{"compound": "amorphous Si₀.₅₉Al₀.₄₁O₀.₉₄N₀.₅₇", "method": "r2SCAN with HSE06's shift", "remark": "a learned potential made the glass", "calculated Tauc gap [eV]": 5.335, "index of refraction (n) for 633 nm light": 1.776}
{"compound": "Au₅Y₂F₂₁", "space_group": "P2/c, monoclinic", "method": "r2SCAN shifted to the HSE06 gap", "threshold energy for direct absorption of 1 per micrometer [eV]": 4.33, "calculated absorption onset relative to the band gap [eV]": 0.18, "threshold energy for direct absorption of 10 per micrometer [eV]": 5.77, "direct contribution to the absorption coefficient at 589 nm [per μm]": 0.00, "ideal PCE at 0.5 μm absorber thickness (direct transitions only) [%]": 0.0}
{"compound": "Bi₂Ba₅O₂", "space_group": "P4/mmm, tetragonal", "system": "mobile holes (h⁺)", "method": "HSE06 with spin–orbit coupling", "Seebeck coefficient at 900 K and a carrier concentration of 1e+18 cm⁻³ [μV K⁻¹]": 34, "Seebeck coefficient at 900 K and a carrier concentration of 1e+19 cm⁻³ [μV K⁻¹]": 156, "Seebeck coefficient at 900 K and a carrier concentration of 1e+20 cm⁻³ [μV K⁻¹]": 132}
{"compound": "KHgAs", "space_group": "P63/mmc", "system": "electrons", "method": "HSE06 with spin–orbit coupling", "Seebeck coefficient at 900 K and a carrier concentration of 1e+18 cm⁻³ [μV K⁻¹]": -103, "Seebeck coefficient at 900 K and a carrier concentration of 1e+19 cm⁻³ [μV K⁻¹]": -125, "Seebeck coefficient at 900 K and a carrier concentration of 1e+20 cm⁻³ [μV K⁻¹]": -108}